Calculated properties

Formula, Symmetry, System, Theory, Remark, Result, expt.
tetragonal MnCu4Se4, I-42m, at 4 GPa, PET-OMat-S (machine-learned potential), -, lowest optical phonon at the zone centre (negative if imaginary) 56.56 cm⁻¹, -
pyrite-type ZnO2, -, -, DFT (r2SCAN), -, volume 9.6 Å³ per atom, -
hexagonal ordered W0.25Mo0.75Te0.5Se1.5, P-6m2, -, r2SCAN+rVV10, -, mean Bader charge (W) 0.67 e; mean Bader charge (Mo) 1.08 e; mean Bader charge (Te) -0.32 e; mean Bader charge (Se) -0.55 e, -
trigonal AgAsF6, P-31c, -, DFT (r2SCAN), -, volume 14.1 Å³ per atom, -
K6NbAs4, P63mc, -, r2SCAN+rVV10, -, net moment 0.09 μB per atom, -
tetragonal Bi2O2Te, I4/mmm, -, the Bethe-Salpeter equation for an X-ray absorption spectrum (on r2SCAN's bands), -, cross-section at the first peak of the O K edge by the Bethe-Salpeter equation 2.79 Mb, -
tetragonal Ga8IrZr2, P4/mmm, -, DFT (r2SCAN), -, mean Bader charge (Zr) 1.34 e; mean Bader charge (Ir) -1.46 e; mean Bader charge (Ga) -0.15 e, -
Cs4Zn3F10, Cmce, "(010) surface, ending in CsF over Zn, from the bulk band edges", hybrid DFT (HSE06), -, surface ionization energy 7.26 eV, -
monoclinic HfCu2Li2S4, C2/m, -, r2SCAN shifted to the HSE06 gap, -, refractive index at 589 nm (nearly perpendicular to the ab plane) 2.72; refractive index at 589 nm (along b) 3.05; refractive index at 589 nm (at 5° from a) 3.23, -
rhombohedral CsZn2BO3Cl2, R32, -, r2SCAN shifted to the HSE06 gap, -, refractive index at long wavelengths 1.56; electronic permittivity 2.43; refractive index at 589 nm 1.57; birefringence at long wavelengths 0.015; birefringence at 589 nm 0.017; Abbe number 54, -
trigonal CeAgCsCl6, P-31c, -, r2SCAN+rVV10, -, energy above hull 59 meV/atom; cohesive energy 3.75 eV/atom; density 3.12 g/cm³, -
orthorhombic InLa3O6, Cmc2_1, missing indium atom (V_In), hybrid DFT (HSE06), further charges may be stable, transition level above valence band (+2/+1) 1.07 eV; transition level below conduction band (+2/+1) 3.20 eV; transition level above valence band (+1/0) 1.43 eV; transition level below conduction band (+1/0) 2.85 eV; transition level above valence band (0/-1) 1.55 eV; transition level below conduction band (0/-1) 2.73 eV, -
Bi2Te3 monolayer on a ZrSiTe electrode, -, -, r2SCAN+rVV10, -, unrelaxed work of separation 0.301 J/m²; spacing 3.348 Å; work function of the contact 4.891 eV; change of vacuum level on adding the sheet 0.005 eV, -
monoclinic ordered ScPtGa0.5Al1.5, Cm, -, DFT (r2SCAN), -, permittivity at 633 nm (ε1) -2.8; permittivity at 633 nm (ε2) 20, -
cubic Ca8N, Fm-3m, -, DFT (r2SCAN), -, net moment 0.10 μB per atom, -
orthorhombic InZn5Zr6, Immm, -, DFT (r2SCAN), -, colour CIELAB (L*) 79; colour CIELAB (a*) 0.00; colour CIELAB (b*) 1; colour CIELAB (C*) 1, -
monoclinic MoHfSr2O6, P2_1/c, -, r2SCAN+U, -, mean on site force constant (Sr) 101 N/m; mean on site force constant (Hf) 386 N/m; mean on site force constant (Mo) 449 N/m; mean on site force constant (O) 184 N/m, -
Sc2Te2.688S0.312, Fddd, chemically disordered alloy, hybrid DFT (HSE06), -, "gaps to the conduction edge at other points (zone-boundary point k = (0, 1, 0)) 0.66 eV", -
orthorhombic Ti4BN2, Cmcm, -, DFT (r2SCAN), -, interband ε2 (3 eV) 14; interband ε2 (5 eV) 8.8, -
orthorhombic RuTiBa4O8, Cmmm, -, MACE-MPA-0 (machine-learned potential), -, shear modulus (Hill average) 47.24 GPa; Young's modulus (Hill average) 121.6 GPa; Poisson's ratio (Hill average) 0.287; longitudinal speed of sound in a polycrystal 5.068 km/s; transverse speed of sound in a polycrystal 2.768 km/s; elastic Debye temperature 365.5 K, -
P21/c Ca3WO6(10-1) on F-43m CdS(110), -, -, r2SCAN+rVV10, -, work of separation 1.11 J/m²; shortest distance across 2.15 Å; interface dipole -0.915 eV, -
rhombohedral Ag5Mg12La2, R-3m, -, DFT (r2SCAN), -, absorption of a small sphere in water (400 to 700 nm) 20 μm²/μm³; absorption of a small sphere in water (700 to 1350 nm) 4.4 μm²/μm³, -
tetragonal SnMgBeSiP4, I-4, -, DFT-PBEsol, -, bulk modulus 76 GPa, -
monoclinic CuP2, P2_1/c, -, DFT (r2SCAN), -, shear modulus 58.7 GPa; Young's modulus 147 GPa; Poisson ratio 0.25; density 4.35 g/cm³; hydrostatic bulk modulus 98.4 GPa; universal anisotropy index 0.56, density = 4.2 g/cm³
cubic Zn2V3C, P4_132, -, DFT (r2SCAN), -, quadrupole coupling size (Zn) 6.53 MHz; highest NQR line (Zn) 1.96 MHz; field gradient Vzz (C) -0.48 ×10²¹ V/m²; field gradient's asymmetry (C) 0.00, -
orthorhombic Ir5Ni, Amm2, -, DFT (r2SCAN), -, bulk modulus 343 GPa, -
trigonal GaCrCu2O4, P-3m1, magnetic ordering: UUD, DFT (LDA), -, largest spin moment on one atom 2.569 μB; energy relative to the parallel start -40.10 meV per Cr atom, -
Li3BS3, Pnma, electrons, HSE06+SOC, -, Seebeck coefficient at 900 K (doping 1e+18 per cm³) -744 μV/K; Seebeck coefficient at 900 K (doping 1e+19 per cm³) -546 μV/K; Seebeck coefficient at 900 K (doping 1e+20 per cm³) -348 μV/K; Seebeck coefficient at 900 K (doping 1e+21 per cm³) -154 μV/K, -
hexagonal GeO2, -, fluorine-silicon pair (F_O–Si_Ge), hybrid DFT (HSE06), F_O–Si_Ge(-1) has rearranged away from the named sites; shallow levels aren't counted, lowest stable charge -1 e, -
triclinic C12H10F3N3O, P-1, -, r2SCAN+rVV10 shifted to the HSE06 gap, -, refractive index at 589 nm (along a) 1.57; refractive index at 589 nm (at 44° from b) 1.77; refractive index at 589 nm (at 21° from c) 1.79, -
tetragonal HfMgSc2N, P4/mmm, -, DFT (r2SCAN), -, reflectance (450 nm) 48 %; reflectance (550 nm) 46 %; reflectance (633 nm) 48 %; reflectance (650 nm) 49 %, -
cubic W4ZrSc, F-43m, -, vdW-DF3-opt2, -, bulk modulus 206 GPa, -